Calculated properties

high-pressure clinoenstatite (MgSiO3) (No. 15), self-trapped hole
functional: DFT (r2SCAN)
trapping energy: 0.91 eV
level above valence band: 2.43 eV
distortion energy: 1.52 eV

intermetallic Pd2Ni3In3 (No. 189)
functional: DFT (r2SCAN)
lowest optical phonon at the zone centre (negative if imaginary): 55.75 cm⁻¹

intermetallic Ba2Au3 (No. 166)
functional: PET-OMAD-S (machine-learned potential)
lowest optical phonon at the zone centre (negative if imaginary): 49.38 cm⁻¹

yttrium hafnium oxide Y2HfO5 (No. 62)
functional: DFT (r2SCAN)
energy above hull: 72 meV/atom
cohesive energy: 7.40 eV/atom
density: 6.39 g/cm³
formation energy with spin-orbit coupling: -3.802 eV/atom

intermetallic ScPtZn2 (No. 225)
functional: r2SCAN+SOC
formation energy: -0.72 eV/atom

Rb2I2BrCl (Cm), +2.25% shear strain between [001] and [010]
functional: B1WC
calculated smallest direct gap: 3.052 eV

intermetallic Np2Ni2In (No. 127)
functional: hybrid DFT (HSE06)
remark: not the ground state
magnetic moment: 1.58 μB/atom

Sn2SbTe4 (No. 65)
functional: r2SCAN+rVV10
interband ε2 (0.5 eV): 25
interband ε2 (0.75 eV): 4.3
interband ε2 (1 eV): 4.9
interband ε2 (1.25 eV): 13
interband ε2 (1.5 eV): 24
interband ε2 (2 eV): 36

2H-CuAlO2 (No. 194), +1% biaxial strain parallel to (10-10)
functional: AM05
electron effective mass: 0.62 m_e

intermetallic La2Ni3AgSn4 (No. 115)
functional: DFT (r2SCAN)
remark: metallic, and in good metals electrons carry most of the heat
bulk over shear modulus: 2.67
longitudinal sound speed: 4.21 km/s
transverse sound speed: 2.10 km/s
mean sound speed: 2.36 km/s
Debye temperature: 254 K
minimum lattice thermal conductivity: 0.61 W/(m K)

lanthanum tungsten nitride La2WN4 (No. 70)
functional: DFT (r2SCAN)
mean Bader basin volume (La): 20.2 Å³
mean Bader basin volume (W): 12.5 Å³
mean Bader basin volume (N): 16.6 Å³

barium cerium selenide Ba3CeSe7 (No. 44)
functional: r2SCAN's bands fitted to HSE06's (with spin-orbit coupling)
band gap of the bands used, in HSE06 with spin-orbit coupling: 1.58 eV

YFe5B2 (Immm)
functional: DFT (r2SCAN)
absorption of a small sphere in water (400 to 700 nm): 14 μm²/μm³
absorption of a small sphere in water (700 to 1350 nm): 4.7 μm²/μm³

Mn5Pt (Cmmm), +2.25% shear strain between [001] and [100]
functional: PBEsol+DMFT
largest lasting moment of a d shell in the paramagnet: 1.995 μB
largest instantaneous moment of a d shell: 2.741 μB
mass enhancement of the quasiparticles: 3.189

NaGa3O2F6 (No. 164)
functional: DFT (r2SCAN)
electron mass (in the ab plane): 0.45 m_e
electron mass (along c): 0.70 m_e

CaNiGe2O6 (No. 15)
functional: hybrid DFT (HSE06)
free path beyond which half of the heat is carried at 300 K by the Boltzmann equation in HSE06: 20.6 nm
share of the heat-carrying phonons' scattering that is by four-phonon collisions at 300 K by the Boltzmann equation in HSE06: 8.3 %